Simulation summary

1. CsCl-type RuTi: r2SCAN C44 93.22 GPa, ν_VRH 0.280, longitudinal sound velocity vl (polycrystalline) 6.745 km/s, transverse sound velocity vt of the polycrystalline aggregate 3.727 km/s, elastic-constant Debye temperature TD 507.2 K
2. barium samarium iron oxide (BaSmFe2O5) (space group #123): SevenNet-0 (machine-learned potential) C44 32.76 GPa, ν_VRH 0.330, longitudinal sound velocity vl (polycrystalline) 5.157 km/s, transverse sound velocity vt of the polycrystalline aggregate 2.596 km/s, elastic-constant Debye temperature TD 361.6 K
3. TiV2Si2C5 (space group #156): PET-OMat-S (machine-learned potential) C44 30.72 GPa, ν_VRH 0.350, longitudinal sound velocity vl (polycrystalline) 8.356 km/s, transverse sound velocity vt of the polycrystalline aggregate 4.014 km/s, elastic-constant Debye temperature TD 595.3 K
4. GaAl3As3Bi (space group #160): HSE06 C44 35.05 GPa, ν_VRH 0.251, longitudinal sound velocity vl (polycrystalline) 4.918 km/s, transverse sound velocity vt of the polycrystalline aggregate 2.836 km/s, elastic-constant Debye temperature TD 320.7 K
5. LuTiAl6 intermetallic (space group #123): MACE-MPA-0 (machine-learned potential) C44 77.26 GPa, ν_VRH 0.233, longitudinal sound velocity vl (polycrystalline) 6.168 km/s, transverse sound velocity vt of the polycrystalline aggregate 3.639 km/s, elastic-constant Debye temperature TD 467.1 K
6. LuPt3B (space group P4mm): PET-OMAD-S (machine-learned potential) C44 38.56 GPa, ν_VRH 0.377, longitudinal sound velocity vl (polycrystalline) 3.919 km/s, transverse sound velocity vt of the polycrystalline aggregate 1.742 km/s, elastic-constant Debye temperature TD 235.9 K
7. mercury zinc selenide (HgZn7Se8) (space group #156): Stillinger-Weber (force field) C44 22.71 GPa, ν_VRH 0.316, longitudinal sound velocity vl (polycrystalline) 4.104 km/s, transverse sound velocity vt of the polycrystalline aggregate 2.129 km/s, elastic-constant Debye temperature TD 248.0 K
8. Ga4C2SSe (space group #82): PET-OMAD-S (machine-learned potential) C44 87.02 GPa, ν_VRH 0.240, longitudinal sound velocity vl (polycrystalline) 5.930 km/s, transverse sound velocity vt of the polycrystalline aggregate 3.467 km/s, elastic-constant Debye temperature TD 452.2 K
9. Al7P5Sb2 (space group #160): PET-MAD-S 1.6 (machine-learned potential) C44 35.12 GPa, ν_VRH 0.270, empirically predicted hardness HV 5.676 GPa, longitudinal sound velocity vl (polycrystalline) 6.255 km/s, transverse sound velocity vt of the polycrystalline aggregate 3.511 km/s, elastic-constant Debye temperature TD 410.0 K
10. cesium rubidium magnesium phosphide (CsRbMg2P2) (space group #99): PET-OMAD-S (machine-learned potential) C44 12.09 GPa, ν_VRH 0.214, longitudinal sound velocity vl (polycrystalline) 3.741 km/s, transverse sound velocity vt of the polycrystalline aggregate 2.257 km/s, elastic-constant Debye temperature TD 247.2 K
11. Al4BAs5 (space group #160): GFN1-xTB (tight binding) C44 20.78 GPa, ν_VRH 0.354, empirically predicted hardness HV 3.881 GPa, longitudinal sound velocity vl (polycrystalline) 5.264 km/s, transverse sound velocity vt of the polycrystalline aggregate 2.504 km/s, elastic-constant Debye temperature TD 309.0 K
12. Al3GaP3Sb (space group #160): GFN1-xTB (tight binding) C44 26.10 GPa, ν_VRH 0.314, empirically predicted hardness HV 4.559 GPa, longitudinal sound velocity vl (polycrystalline) 5.743 km/s, transverse sound velocity vt of the polycrystalline aggregate 2.991 km/s, elastic-constant Debye temperature TD 353.1 K
13. Ti2MoRu intermetallic (space group #225): PBEsol C44 57.29 GPa, direction-averaged Drude plasma frequency 7.294 eV, direction-averaged ρλ 5.855 10⁻¹⁶ Ω m², ν_VRH 0.344, longitudinal sound velocity vl (polycrystalline) 6.077 km/s, transverse sound velocity vt of the polycrystalline aggregate 2.966 km/s
14. Sc4PdIn3 intermetallic (space group #123): PET-OMAD-S (machine-learned potential) C44 53.85 GPa, ν_VRH 0.305
15. Ti2PtAl3 intermetallic (space group #166): SevenNet-0 (machine-learned potential) C44 55.89 GPa, ν_VRH 0.324, longitudinal sound velocity vl (polycrystalline) 5.798 km/s, transverse sound velocity vt of the polycrystalline aggregate 2.960 km/s, elastic-constant Debye temperature TD 393.6 K
16. indium telluride (In2Te5) (space group #87): PET-OMAD-S (machine-learned potential) C44 14.63 GPa, highest Gamma-point phonon wavenumber of the calculated cell 187.8 1/cm, ν_VRH 0.214, longitudinal sound velocity vl (polycrystalline) 2.652 km/s, transverse sound velocity vt of the polycrystalline aggregate 1.599 km/s, elastic-constant Debye temperature TD 163.9 K